Computed values

A15 V<sub>3</sub>Sb by MACE-MPA-0 (machine-learned potential) => volume of the unit cell 121.1 Å³, number of atoms in the cell 8, volume per atom 15.14 Å³
InAlPAs (P3m1) by HSE06 hybrid DFT => volume of the unit cell 96.66 Å³, number of formula units Z 1, volume per atom 24.17 Å³
Hf<sub>3</sub>As<sub>2</sub> (hafnium arsenide) (Pnma, orthorhombic) by r2SCAN meta-GGA => volume of the unit cell 387.4 Å³, number of formula units Z 4
CaSnTe<sub>2</sub> (calcium tin telluride) (R-3m, rhombohedral) by r2SCAN+rVV10 => volume of the unit cell (hexagonal axes, 12 atoms) 388.1 Å³
FePd<sub>2</sub>Ge<sub>3</sub> (iron palladium germanide) (Pnma, orthorhombic) by DFT (PBEsol) => volume of the unit cell 355.2 Å³, number of formula units Z 4
FePO4 (Cmcm) by r2SCAN+U => volume of the unit cell (Z = 4) 259.9 Å³, volume per atom 10.83 Å³
BaYSe<sub>2</sub>F (P4/mmm, tetragonal) by DFT (PBEsol) => volume of the unit cell 131.8 Å³, number of formula units Z 1
Sr2ZrNbO6 (C2/m) by HSE06 hybrid DFT => volume of the unit cell (20 atoms) 268.1 Å³
SrAgLaIn (P4mm) by HSE06 hybrid DFT => volume of the unit cell 123.9 Å³, number of formula units Z 1, volume per atom 30.96 Å³
La<sub>2</sub>Cu<sub>2</sub>O<sub>5</sub> (lanthanum copper oxide) (Pbam, orthorhombic) by PET-MAD-S 1.6 (machine-learned potential) => volume of the unit cell (Z = 2) 219.5 Å³
monoclinic Sr<sub>2</sub>CaWO<sub>6</sub> by HSE06 hybrid DFT => volume of the unit cell (Z = 2) 276.6 Å³
In2O3 (Pnma) by SevenNet-l3i5+D3(BJ) (machine-learned potential) => volume of the unit cell 244.3 Å³, number of formula units Z 4
KLaMg<sub>4</sub>As<sub>4</sub> (potassium lanthanum magnesium arsenide) (C2/c, monoclinic) by r2SCAN meta-GGA => volume of the unit cell 1001 Å³, number of formula units Z 4
LiZn<sub>2</sub>AlS<sub>4</sub> (lithium zinc aluminum sulfide) (Pc, monoclinic) by r2SCAN meta-GGA => volume of the unit cell (16 atoms) 313.8 Å³, volume per atom 19.61 Å³
intermetallic Mg<sub>2</sub>Pd<sub>2</sub>Zn (Immm, orthorhombic) by HSE06 hybrid DFT => volume of the unit cell (Z = 2) 172.7 Å³
intermetallic Fe<sub>3</sub>Al (Immm, orthorhombic) by HSE06 hybrid DFT (remark: doubtful: it relaxed to a cell whose proportions differ from the given one's by over 8%) => volume of the unit cell 100.9 Å³, number of atoms in the cell 8, volume per atom 12.62 Å³
CdLaYO4 (I4mm) by SevenNet-0 (machine-learned potential) => volume of the unit cell 214.9 Å³, number of atoms in the cell 14
NaLuS<sub>2</sub> (sodium lutetium sulfide) (R-3m, rhombohedral) by DFT-LDA => volume of the unit cell (hexagonal axes) 243.4 Å³, number of atoms in the cell 12
GaGeBi<sub>2</sub> (Fm-3m, cubic) by rMS-RPBEl => volume of the unit cell (Z = 4) 394.6 Å³
BeInAlSeS<sub>3</sub> (P1, triclinic) by r2SCAN+rVV10 => volume of the unit cell (Z = 1) 150.2 Å³, volume per atom 21.46 Å³
Si<sub>3</sub>H<sub>4</sub> (I-42d, tetragonal) by r2SCAN meta-GGA => volume of the unit cell 434.6 Å³, number of formula units Z 4
ScPtIn (P-62m) by r2SCAN meta-GGA => volume of the unit cell (9 atoms) 174.6 Å³
GeSi<sub>2</sub>O<sub>6</sub> (C2, monoclinic) by r2SCAN+D3(BJ) => volume of the unit cell (Z = 2) 227.5 Å³
LaZn3AlTi3O12 (R-3) by r2SCAN meta-GGA => volume of the unit cell (hexagonal axes) 631.2 Å³, number of formula units Z 3
PtRuGeSi (Pm, monoclinic) by BLYP => volume of the unit cell (8 atoms) 130.5 Å³
skutterudite CoAs<sub>3</sub> by vdW-DF3-opt2 => volume of the unit cell (Z = 8) 556.2 Å³
CsScI₄ (I4₁/a) by r2SCAN+rVV10 => volume of the unit cell 1185 Å³, number of formula units Z 4
intermetallic Sr<sub>2</sub>PtAuZn<sub>12</sub> (I4/mmm, tetragonal) by r2SCAN meta-GGA => volume of the unit cell 613.4 Å³, number of atoms in the cell 32
intermetallic Cr<sub>2</sub>Ga (I4/mmm, tetragonal) by r2SCAN meta-GGA => volume of the unit cell 73.52 Å³, number of atoms in the cell 6
K2CuZnAlTe4 (I222) by r2SCAN+rVV10 => volume of the unit cell 1076 Å³, number of formula units Z 4
Ni2Ag2Cu3Al3 (Cm) by DFT (PBEsol) => volume of the unit cell 273.3 Å³, number of formula units Z 2
DySnO (dysprosium tin oxide) (P4/nmm, tetragonal) by MACE-MPA-0 (machine-learned potential) (remark: not the ground state) => volume of the unit cell 125.6 Å³, number of atoms in the cell 6